compound; symmetry; method; remark; result
Co4MnSe8; F-43m; r2SCAN; -; total spin moment 3.00 μB/formula unit
wolframite-type NiMoO4; -; r2SCAN+rVV10; not the ground state; total spin moment 2.00 μB/formula unit
cubic Ti2MnFe; Fm-3m, #225; BEEF-vdW; -; net moment per formula unit 0.44 μB
CaCu5-type LaNi5; -; r2SCAN+rVV10; -; total magnetic moment 1.77 μB per formula unit
trigonal TiV2C3; P-3m1, #164; r2SCAN; -; magnetic moment per formula unit 0.00 μB
orthorhombic Ta9Mn2Os4; Cmm2, #35; PBE; -; total magnetic moment 0.00 μB/formula unit
tetragonal EuCoGe3; I4mm, #107; r2SCAN; other calculations of this phase find no net moment; magnetic moment per formula unit 6.65 μB
alpha-Fe2O3; R-3c, #167; B3LYP; in its own antiferromagnetic order; magnetic moment per formula unit 0.00 μB
orthorhombic Tl2CO3; Cmc2_1, #36; r2SCAN; -; magnetic moment 0.00 μB/formula unit
NaSrVO4; Pnma; r2SCAN; -; magnetic moment 0.00 μB/formula unit
NaFeO6Cl; P312; PBEsol+SOC; another spin order may be lower; total spin moment 2.00 μB/formula unit
tetragonal HfMoO4; P4/mmm, #123; r2SCAN+U; -; magnetic moment per formula unit 0.00 μB
orthorhombic In15IrMo8O48; Fmm2, #42; r2SCANh; -; total spin moment per formula unit 0.00 μB
tetragonal Cs2CuI2Cl4; I4/mmm, #139; r2SCAN+rVV10; -; net magnetic moment 1.00 μB/formula unit
hexagonal Ho3AsSeS; P6_3mc, #186; r2SCAN+rVV10; 4f moments left out; magnetic moment per formula unit 0.00 μB
monoclinic Ca2TiSn2O8; C2/m, #12; r2SCAN+rVV10; -; total magnetic moment per formula unit 0.00 μB
tetragonal SrCaCo4O4; I422, #97; r2SCAN+rVV10; another spin order may be lower; net moment per formula unit 8.08 μB
Cs2PbMnBr6; P-3m1; r2SCAN+rVV10; other calculations of this phase find no net moment; magnetic moment 5.0 μB per formula unit
tetragonal LaTi2SnC; P4/mmm, #123; r2SCAN; another spin order may be lower; M_tot 2.58 μB per formula unit
orthorhombic Fe5Pt3; Cmmm, #65; PBEsol; -; M_tot per f.u. 14.69 Bohr magnetons
Cu6MgOF11; P1; r2SCAN+U; -; magnetic moment 3.00 μB/formula unit
SrInCrO4; Pnma; r2SCAN; the magnetic order is undecided; magnetic moment 3.00 μB/formula unit
cubic Zr3TaC4; Pm-3m, #221; r2SCAN; -; magnetic moment 0.00 μB per formula unit
orthorhombic NaMn2O4; Pnma, #62; r2SCAN+U; -; total magnetic moment 7.0 μB per formula unit
Cs2AgVO4; Cmc21; PBE+U; -; magnetic moment per formula unit 0.00 μB
rhombohedral TlYCdTe3; R3m, #160; r2SCAN+rVV10; -; magnetic moment per formula unit 0.00 μB
Co5Pt2PdNi2; P4/mmm; MS-B86bl; another spin order may be lower; total magnetic moment 11.81 μB per formula unit
hexagonal LuTiVB6; P6/mmm, #191; r2SCAN; -; total spin moment per formula unit 0.00 μB
cubic KCrF3; -; LDA; -; net magnetic moment 4.0 μB per formula unit
hexagonal ScTaW2C4; P6_3mc, #186; r2SCAN; -; magnetic moment per formula unit 0.00 μB
orthorhombic CsLu2F7; Cmmm, #65; HSE06; -; total spin moment per formula unit 0.00 μB
triclinic Ba2B2O5; P-1, #2; r2SCAN+rVV10; -; net moment per formula unit 0.00 μB